With PET-MAD, we obtain for the hexagonal La2RhCuAs2(10-12) surface (P-6m2) an adsorption energy of whole N2 by a learned potential, which relaxed the structures of -0.83 eV.